Simulation summary

At the r²SCAN level, a (110) slab of orthorhombic OsB2 (terminated by B over Os) shows a tensile surface stress averaged over directions of 4.5 N/m. According to r²SCAN, the (100) surface of SrPtZn [Pnma] (ending in Sr over Zn) has a tensile surface stress averaged over directions of 1.4 N/m. At the r²SCAN level, a (10-11) slab of Mg3Au [P6_3/mmc] (terminated by Mg over 2 Mg) shows a tensile surface stress averaged over directions of 0.5 N/m. At the r²SCAN level, the (111) surface of L12 Pd3Sn [Pm-3m] (ending in Pd3Sn over Pd3Sn) shows a tensile surface stress averaged over directions of 1.8 N/m. At the r²SCAN+rVV10 level, a (021) slab of CsAgBr2 [Cmcm] (terminated by Cs over Br) shows a tensile surface stress averaged over directions of 0.2 N/m. According to r²SCAN, the (011) surface of beta-Al2TiO5 [Cmcm] (ending in O over TiO) has a tensile surface stress averaged over directions of 1.9 N/m. According to r²SCAN, a (010) slab of Y5Si4 [Pnma] (terminated by Si over Y) has a tensile surface stress averaged over directions of 0.3 N/m. According to r²SCAN, the (100) surface of Ti4N [Cmmm] (ending in Ti over Ti2N) has a tensile surface stress averaged over directions of 0.9 N/m. According to r²SCAN, a (103) slab of YbHCl [P4/nmm] (terminated by YbCl over H) has a tensile surface stress averaged over directions of 0.3 N/m. At the r²SCAN level, a (110) slab of L21 Co2TiGa (terminated by Co2TiGa over Co2TiGa) shows a tensile surface stress averaged over directions of 2.2 N/m. At the r²SCAN level, a (001) slab of SrCaCuSi3 [Fmmm] (terminated by half a layer of Sr over 2 Si) shows a tensile surface stress averaged over directions of 0.5 N/m. According to r²SCAN+rVV10, a (111) slab of ZnCr2Te4 [Fd-3m] (terminated by half a layer of Cr over Zn) has a tensile surface stress averaged over directions of 0.0 N/m. According to r²SCAN+rVV10, a (001) slab of CO2 [P4_2/mnm] (terminated by CO2 over CO2) has a tensile surface stress averaged over directions of 0.0 N/m. According to r²SCAN, the (01-1) surface of AgPdF6 [P-1] (ending in F over F and F) has a tensile surface stress averaged over directions of 1.3 N/m. At the r²SCAN level, a (100) slab of UAsP [P4/nmm] (terminated by UAsP over UAsP) shows a tensile surface stress averaged over directions of 0.8 N/m. At the r²SCAN level, a (011) slab of Ti4GeSi7 [I2_12_12_1] (terminated by half a layer of TiGeSi over TiSi2) shows a tensile surface stress averaged over directions of 1.4 N/m. At the r²SCAN level, a (01-12) slab of Chevrel phase YbMo6Se8 (terminated by Se over half a layer of Se and Mo) shows a tensile surface stress averaged over directions of 0.7 N/m. According to r²SCAN+rVV10, a (001) slab of Zn2Sn2SbP3 [C2] (terminated by half a layer of Sb over Zn) has a tensile surface stress averaged over directions of 2.3 N/m. At the r²SCAN+U level, a (100) slab of RbVF4·2H2O [C2/c] (terminated by half a layer of Rb over H) shows a tensile surface stress averaged over directions of 0.4 N/m. At the r²SCAN level, the (011) surface of La2HfSe5 [Pnma] (ending in La over Se) shows a tensile surface stress averaged over directions of 1.0 N/m. According to r²SCAN, a (010) slab of Sc5Rh2In4 [Pbam] (terminated by half a layer of Sc over In) has a tensile surface stress averaged over directions of 0.8 N/m. According to r²SCAN, a (101) slab of Nb4NiP [P4/mcc] (terminated by 2 Nb over NiP) has a tensile surface stress averaged over directions of 2.8 N/m. At the r²SCAN+rVV10 level, the (001) surface of LaY3Se6 [P21/m] (ending in half a plane of Y over Se) shows a tensile surface stress averaged over directions of -0.8 N/m. At the r²SCAN level, a (110) slab of VPt3 [Pm-3m] (terminated by half a layer of VPt over 2 Pt) shows a tensile surface stress averaged over directions of 3.2 N/m.